First-principles data

Q: What does r²SCAN give for Cs2NaScF6 in P4/mmm, no. 123?
A: The volume of the unit cell (Z = 1) is 173.8 Å³.

Task: estimate the r²SCAN result for TiTaSi in I4/mmm, no. 139.
Answer: unit cell volume (Z = 4) 198.6 Å³

Task: estimate the r²SCAN result for Heusler LiNi2Ge in Fm-3m, no. 225.
Answer: unit-cell volume 177.1 Å³ and number of formula units Z 4

Task: estimate the r2SCAN+rVV10 result for Sb3O6TeCl in Cm, no. 8.
Answer: cell volume (Z = 2) 492.6 Å³

Q: What does PBEsol give for MgCdGe in F-43m, no. 216?
A: The cell volume is 260.3 Å³, the number of formula units Z is 4 and the volume per atom is 21.69 Å³.

Q: What does LDA give for tetrarooseveltite (bismuth arsenate)?
A: The volume of the conventional unit cell (Z = 4) is 293.7 Å³.

Task: estimate the HSE06 result for HfMoZr4N6 in Pm, no. 6.
Answer: volume of the unit cell (12 atoms) 137.9 Å³

Q: What does r²SCAN give for Zn6SSe2Te3 in Pmm2?
A: The unit-cell volume (Z = 1) is 299.9 Å³.